Sc3C2 (C2/m) by r2SCAN meta-GGA => cell volume (Z = 4) 319.6 Å³, volume per atom 15.98 Å³
TiNb (Pnma) by r²SCAN+D4 => volume of the unit cell (16 atoms) 279.7 Å³, volume per atom 17.48 Å³